Simulation summary

r²SCAN gives cubic barium chloride [Fm-3m] a unit cell volume (Z = 4) of 395.3 Å³.

r²SCAN gives Ni2Al3 [I4/mmm] a unit cell volume of 124.4 Å³ and a number of formula units Z of 2.

PBE gives hexagonal molybdenum monocarbide [P6_3/mmc] a unit cell volume of 41.93 Å³ and a number of atoms in the cell of 4.

BLYP gives trigonal Nb2B [P-3m1] a unit cell volume of 45.92 Å³ and a number of atoms in the cell of 3.

r2SCAN+rVV10 predicts that trigonal GeICl [P3m1] has a unit cell volume of 90.30 Å³ and a number of atoms in the cell of 3.

PBEsol predicts that tetragonal HfZrCo2Ni2In2 [P-4m2] has a unit cell volume of 118.8 Å³, a number of formula units Z of 1 and a volume per atom of 14.86 Å³.

r2SCAN+rVV10 predicts that triclinic BGGS [P1] has a unit cell volume of 230.7 Å³ and a number of formula units Z of 1.

r²SCAN predicts that triclinic Rb5Mo4AsO16 [P-1] has a unit cell volume (52 atoms) of 928.7 Å³ and a volume per atom of 17.86 Å³.

r²SCAN predicts that orthorhombic FeTe3I2 [Cmcm] has a unit cell volume of 994.6 Å³ and a number of formula units Z of 4.

PET-OMAD-S (machine-learned potential) predicts that cubic Ca3Pb [Pm-3m] has a unit cell volume (4 atoms) of 124.7 Å³.

rev-vdW-DF2 predicts that tetragonal CsC2 [I4/mmm] has a unit cell volume (Z = 2) of 171.3 Å³ and a volume per atom of 28.54 Å³.

PBEsol predicts that tetragonal Ag2HgSnSe4 [I-42m] has a unit cell volume of 437.5 Å³ and a number of formula units Z of 2.

LDA predicts that tetragonal Ag2YInS4 [I-4] has a unit cell volume of 383.5 Å³ and a number of atoms in the cell of 16.

PBEsol gives trigonal Hf4Si2CN [P-3m1] a unit cell volume (8 atoms) of 118.6 Å³.

Stillinger-Weber (force field) gives rhombohedral Cd3HgS2Te2 [R3m] a unit cell volume (hexagonal axes) of 697.6 Å³, a number of atoms in the cell of 24 and a volume per atom of 29.07 Å³.

r²SCAN gives orthorhombic SnGeS3Se [Ima2] a unit cell volume (24 atoms) of 542.8 Å³.